DFT results

BaLaTe2 (space group R-3m), +1% biaxial strain in the (0001) plane by HSEsol+SOC -> density of states within about 0.2 eV of the Fermi level 0.414 states/eV per atom, mean Fermi velocity 6.213 10⁵ m/s, energy relative to the unstrained cell 1.399 meV/atom, mean in-plane stress, positive in tension 0.564 GPa
SrCaNiGa (space group R3m) by HSE06 -> density of states within about 0.2 eV of the Fermi level 0.685 states/eV per atom, mean Fermi velocity 4.648 10⁵ m/s
tetragonal YTaGa (space group P4/nmm), lattice fixed to that of ScTaGa by WC -> density of states within about 0.2 eV of the Fermi level 0.836 states/eV per atom
trigonal W2PtCo2Si4 (space group P3m1) by r²SCAN -> density of states within about 0.2 eV of the Fermi level 0.497 states/eV per atom, shear modulus (Hill average) 57.07 GPa, Young's modulus (Hill average) 157.2 GPa, elastic constant C11 285.9 GPa, elastic constant C12 169.8 GPa, elastic constant C13 178.0 GPa
VFe8 (space group I4/mmm), +1.5% biaxial strain in the (001) plane, other dimensions held by PBEsol (remark: doubtful) -> density of states within about 0.2 eV of the Fermi level 0.676 states/eV per atom, spin polarisation near the Fermi level 21.61 %, largest spin moment on one atom 2.239 μB, energy relative to the unstrained cell 6.854 meV/atom, mean in-plane stress, positive in tension 6.593 GPa
hexagonal Mn3Fe (space group P63/mmc) by LDA -> density of states within about 0.2 eV of the Fermi level 1.210 states/eV per atom
FeCr2SnO6 (space group R3) by PBEsol -> density of states within about 0.2 eV of the Fermi level 0.503 states/eV per atom, spin polarisation near the Fermi level 98.99 %, largest spin moment on one atom 3.507 μB
B2 TiRu (space group Pm-3m), -1.5% uniaxial strain along [111], other dimensions held by SCAN+rVV10 -> density of states within about 0.2 eV of the Fermi level 0.217 states/eV per atom, mean Fermi velocity 7.167 10⁵ m/s, energy relative to the unstrained cell 3.962 meV/atom, uniaxial stress, positive in tension -5.388 GPa
CrCo3, (0001)-oriented slab, ≈8-Å-thick layer by LDA (remark: doubtful) -> density of states within about 0.2 eV of the Fermi level 1.226 states/eV per atom, spin polarisation near the Fermi level -49.46 %, largest spin moment on one atom 1.493 μB
rhombohedral W5Al2CN2 (space group R-3m) by HSE06 -> density of states within about 0.2 eV of the Fermi level 0.470 states/eV per atom
VPbO2 (space group R-3m), +2% uniaxial strain along [11-20] by PBEsol+SOC -> density of states within about 0.2 eV of the Fermi level 0.819 states/eV per atom, largest spin moment on one atom 1.662 μB, largest orbital moment on one atom, in size 0.044 μB
BaTlSe6I (space group P-6m2) by HISS+SOC (remark: doubtful) -> density of states within about 0.2 eV of the Fermi level 0.248 states/eV per atom